Computed values

## MnAgBaSe3 (P21/m)
r2SCAN results
net moment: 0.67 μB/atom

## marcasite CrSb2
r2SCAN results
vibrational free energy (50 K): 27 meV/atom
vibrational free energy (100 K): 22 meV/atom
vibrational free energy (200 K): 0.0 meV/atom
vibrational free energy (298 K): -33 meV/atom
vibrational free energy (600 K): -179 meV/atom
vibrational free energy (1000 K): -431 meV/atom

## alpha-TiNI (Pmmn), N vacancy
r2SCAN+rVV10 with HSE06 band edges results
remark: further charges may be stable
zero phonon line (hole capture at charge +2): 0.29 eV
relaxation energy (hole capture at charge +2): 0.41 eV
mean phonon energy (hole capture at charge +2): 48 meV
lower bound on the Huang Rhys factor (hole capture at charge +2): 8.5
classical barrier to nonradiative capture (hole capture at charge +2): 0.01 eV

## Fe2SrP2 (I4/mmm)
r2SCAN results
remark: metallic, and in good metals electrons carry most of the heat
bulk over shear modulus: 1.40
longitudinal sound speed: 4.98 km/s
transverse sound speed: 3.01 km/s
mean sound speed: 3.33 km/s
Debye temperature: 380 K
minimum lattice thermal conductivity: 0.90 W/(m K)

## Ge3SiO8 (R-3)
HSE06 results
calculated band gap: 3.64 eV

## N2O4 (P21/c)
r2SCAN+rVV10 results
hole mass (at 7° from a): 0.55 m_e
hole mass (at 7° from the normal to the ab plane): 6.9 m_e
hole mass (along b): 15 m_e

## saltonseaite (MnNaK3Cl6) (R-3c)
HSE06 results
electronic permittivity: 2.54
refractive index: 1.59
birefringence: 0.000
reflectance below the gap: 0.052
electronic polarisability: 22.9 Å³ per formula unit

## VBaNaO4 (Cmcm)
r2SCAN results
quadrupole coupling size (Ba): 11.8 MHz
highest NQR line (Ba): 6.50 MHz
field gradient Vzz (V): -2.50 ×10²¹ V/m²
field gradient's asymmetry (V): 0.54
quadrupole coupling size (V): 3.14 MHz
highest NQR line (V): 0.653 MHz